According to DFT-r2SCAN, PtSnYb [P-62m, no. 189] has an ε2^inter(0.5 eV) of 59, an ε2^inter(0.75 eV) of 53, an ε2^inter(1 eV) of 20, an ε2^inter(1.25 eV) of 15, an ε2^inter(1.5 eV) of 21 and an ε2^inter(2 eV) of 17.